First-principles data

crystal  space group  theory  remark  result
Ba₃Au₄  Immm, orthorhombic  DFT-r2SCAN  -  energy above hull 2 meV/atom; cohesive energy 3.63 eV/atom; states at Fermi level 0.65 per eV per atom; unenhanced Sommerfeld coefficient 10.78 mJ/(mol K²); density 8.93 g/cm³; formation energy with spin-orbit coupling -0.785 eV/atom
Y₂AgAl₈  P4/mmm, tetragonal  DFT-r2SCAN  -  energy above hull 72 meV/atom; cohesive energy 3.91 eV/atom; states at Fermi level 0.34 per eV per atom; unenhanced Sommerfeld coefficient 8.8 mJ/(mol K²); density 3.98 g/cm³
Sr5Ga2  C2/c  DFT-r2SCAN  -  energy above hull 13 meV/atom; cohesive energy 2.38 eV/atom; states at Fermi level 0.53 per eV per atom; unenhanced Sommerfeld coefficient 8.68 mJ/(mol K²); density 3.38 g/cm³
V3WO4(PO4)4  P2  r2SCAN+U+rVV10  -  energy above hull 8 meV/atom; states at Fermi level 0.37 per eV per atom; unenhanced Sommerfeld coefficient 24.6 mJ/(mol K²); density 4.22 g/cm³; states at Fermi level with spin-orbit coupling 0.37 per eV per atom
Ti2Ir2Au  P4/mbm  DFT-r2SCAN  -  energy above hull 66 meV/atom; cohesive energy 6.14 eV/atom; states at Fermi level 0.51 per eV per atom; unenhanced Sommerfeld coefficient 5.95 mJ/(mol K²); density 14.15 g/cm³; formation energy with spin-orbit coupling -0.733 eV/atom
Ba₂Pt₅Cu₅  Pmmm, orthorhombic  DFT-r2SCAN  -  energy above hull 0.0 meV/atom; cohesive energy 4.83 eV/atom; states at Fermi level 0.29 per eV per atom; unenhanced Sommerfeld coefficient 8.2 mJ/(mol K²); density 12.25 g/cm³; formation energy with spin-orbit coupling -0.477 eV/atom
SrNiCuGe  R3m  DFT-r2SCAN  -  energy above hull 63 meV/atom; cohesive energy 3.91 eV/atom; states at Fermi level 0.46 per eV per atom; unenhanced Sommerfeld coefficient 4.36 mJ/(mol K²); density 5.96 g/cm³
Ca₂PdAu  P4/mmm, tetragonal  DFT-r2SCAN  -  energy above hull 35 meV/atom; cohesive energy 3.67 eV/atom; states at Fermi level 0.42 per eV per atom; unenhanced Sommerfeld coefficient 4.00 mJ/(mol K²); density 7.07 g/cm³; formation energy with spin-orbit coupling -0.748 eV/atom
Tl₉InTe₆  I4/m, tetragonal  r2SCAN+rVV10  -  energy above hull 6 meV/atom; cohesive energy 2.80 eV/atom; states at Fermi level 0.016 per eV per atom; unenhanced Sommerfeld coefficient 0.6 mJ/(mol K²); density 8.91 g/cm³; formation energy with spin-orbit coupling -0.313 eV/atom
La₂PaN₄  Pbam, orthorhombic  DFT-r2SCAN  -  energy above hull 72 meV/atom; cohesive energy 6.34 eV/atom; states at Fermi level 0.19 per eV per atom; unenhanced Sommerfeld coefficient 3.22 mJ/(mol K²); density 8.02 g/cm³; formation energy with spin-orbit coupling -1.603 eV/atom
Cu₇Zn₄Ge  P-1, triclinic  DFT-r2SCAN  -  energy above hull 39 meV/atom; cohesive energy 3.13 eV/atom; states at Fermi level 0.24 per eV per atom; unenhanced Sommerfeld coefficient 6.7 mJ/(mol K²); density 8.67 g/cm³
La₂Pt₄GaSb₃  P-4m2, tetragonal  DFT-r2SCAN  -  energy above hull 21 meV/atom; cohesive energy 5.13 eV/atom; states at Fermi level 0.37 per eV per atom; unenhanced Sommerfeld coefficient 8.8 mJ/(mol K²); density 11.29 g/cm³; formation energy with spin-orbit coupling -1.001 eV/atom
Pd₃Au₇  C2/m, monoclinic  DFT-r2SCAN  -  energy above hull 5 meV/atom; cohesive energy 3.72 eV/atom; states at Fermi level 0.29 per eV per atom; unenhanced Sommerfeld coefficient 6.8 mJ/(mol K²); density 16.9 g/cm³; formation energy with spin-orbit coupling -0.103 eV/atom
Y4CoGe8  Pmm2  DFT-r2SCAN  -  energy above hull 33 meV/atom; cohesive energy 4.67 eV/atom; states at Fermi level 0.37 per eV per atom; unenhanced Sommerfeld coefficient 11.3 mJ/(mol K²); density 6.28 g/cm³
Ce5Mg8Ge8  C2/m  DFT-r2SCAN  -  energy above hull 2 meV/atom; cohesive energy 3.72 eV/atom; states at Fermi level 0.25 per eV per atom; unenhanced Sommerfeld coefficient 12.6 mJ/(mol K²); density 4.93 g/cm³
CaHf₄Rh₅  P4/mmm, tetragonal  DFT-r2SCAN  -  energy above hull 23 meV/atom; cohesive energy 6.33 eV/atom; states at Fermi level 0.62 per eV per atom; unenhanced Sommerfeld coefficient 14.6 mJ/(mol K²); density 11.69 g/cm³; formation energy with spin-orbit coupling -0.866 eV/atom
NbRhZn  P6₃/mmc, hexagonal  DFT-r2SCAN  -  energy above hull 48 meV/atom; cohesive energy 4.86 eV/atom; states at Fermi level 0.76 per eV per atom; unenhanced Sommerfeld coefficient 5.40 mJ/(mol K²); density 9.73 g/cm³
MgNiRuGa  Pmmm  DFT-r2SCAN  -  energy above hull 30 meV/atom; cohesive energy 4.15 eV/atom; states at Fermi level 0.35 per eV per atom; unenhanced Sommerfeld coefficient 3.32 mJ/(mol K²); density 7.91 g/cm³
SmCuSn  P6₃mc, hexagonal  DFT-r2SCAN  4f levels left out  energy above hull 12 meV/atom; states at Fermi level 0.13 per eV per atom; unenhanced Sommerfeld coefficient 0.90 mJ/(mol K²); density 8.21 g/cm³; formation energy with spin-orbit coupling -0.674 eV/atom
Cr₂CoRh  I4/mmm, tetragonal  DFT-r2SCAN  -  energy above hull 113 meV/atom; cohesive energy 4.25 eV/atom; states at Fermi level 0.86 per eV per atom; unenhanced Sommerfeld coefficient 8.08 mJ/(mol K²); density 8.55 g/cm³
ordered W₀.₅Mo₀.₅Pd₂  P4/mmm, tetragonal  DFT-r2SCAN  -  energy above hull 31 meV/atom; cohesive energy 5.05 eV/atom; states at Fermi level 0.76 per eV per atom; unenhanced Sommerfeld coefficient 5.40 mJ/(mol K²); density 13.03 g/cm³; formation energy with spin-orbit coupling -0.043 eV/atom
Ba₂GaGeAs  Pmmn, orthorhombic  r2SCAN+rVV10  -  energy above hull 44 meV/atom; cohesive energy 3.83 eV/atom; states at Fermi level 0.06 per eV per atom; unenhanced Sommerfeld coefficient 0.75 mJ/(mol K²); density 5.23 g/cm³
Mg2RhIn  P4/mmm  DFT-r2SCAN  -  energy above hull 49 meV/atom; cohesive energy 3.19 eV/atom; states at Fermi level 0.31 per eV per atom; unenhanced Sommerfeld coefficient 2.96 mJ/(mol K²); density 6.03 g/cm³
La4PtAu  P21/m  DFT-r2SCAN  -  energy above hull 36 meV/atom; cohesive energy 4.88 eV/atom; states at Fermi level 0.97 per eV per atom; unenhanced Sommerfeld coefficient 13.68 mJ/(mol K²); density 8.31 g/cm³; formation energy with spin-orbit coupling -0.744 eV/atom